{"formula": "Mn2GaTaO6", "sg": "R3", "xc": "r²SCAN+U", "net moment per formula unit [μB]": 0.00}